DFT results

Co₂PdPt (P4/nmm); DFT (r2SCAN); convex hull distance ΔE_hull: 34 meV per atom; cohesive energy per atom: 4.87 eV/atom; density of states at the Fermi energy: 0.69 per eV per atom; γ_bare: 6.48 mJ/(mol K²); D_calc: 13.22 g/cm3; ΔEf with SOC: -0.059 eV/atom
Y₂Se (P3̄m1); r2SCAN+rVV10; convex hull distance ΔE_hull: 0.0 meV per atom; cohesive energy per atom: 5.16 eV/atom; density of states at the Fermi energy: 0.56 per eV per atom; γ_bare: 3.93 mJ/(mol K²); D_calc: 5.13 g/cm3